Computed values

Within r²SCAN+U, Ni₃MnO₄ (space group Pmmm) is found to have a unit cell volume (Z = 1) of 76.64 Å³.

Within r²SCAN+rVV10, K₅O₂I (space group Cmcm) is found to have a cell volume of 950.1 Å³, a number of atoms in the cell of 32 and a volume per atom of 29.69 Å³.